First-principles data

formula	space group	experiment	method	remark	result
MgMn<sub>2</sub>F<sub>6</sub>	No. 148	-	r²SCAN+U	-	high-frequency edge of the phonon DOS 577 cm⁻¹; highest longitudinal-optic mode frequency at the Brillouin zone centre 577 cm⁻¹; average phonon frequency ⟨ω⟩ 268 cm⁻¹; Θ<sub>D</sub> from the first moment of the phonon DOS 515 K; maximum phonon gap 0 cm⁻¹; vibrational energy at 0 K 49.9 meV per atom
Ca4AgO5	I4/m	-	DFT (r2SCAN)	has imaginary modes; may be too low, without LO-TO splitting	high-frequency edge of the phonon DOS 480 cm⁻¹
GaN	P42/mnm	GaN (wurtzite, P63mc): zone-centre LO phonon 742 cm⁻¹ (298 K, E1, Raman), Debye temperature 600 K	DFT (r2SCAN)	-	high-frequency edge of the phonon DOS 783 cm⁻¹; highest longitudinal-optic mode frequency at the Brillouin zone centre 783 cm⁻¹; average phonon frequency ⟨ω⟩ 416 cm⁻¹; Θ<sub>D</sub> from the first moment of the phonon DOS 798 K; maximum phonon gap 35 cm⁻¹; vibrational energy at 0 K 77.3 meV per atom
CdSiSb<sub>2</sub>	No. 122	-	r²SCAN+rVV10	-	high-frequency edge of the phonon DOS 354 cm⁻¹; highest longitudinal-optic mode frequency at the Brillouin zone centre 341 cm⁻¹; average phonon frequency ⟨ω⟩ 161 cm⁻¹; Θ<sub>D</sub> from the first moment of the phonon DOS 309 K; maximum phonon gap 144 cm⁻¹; vibrational energy at 0 K 30.0 meV per atom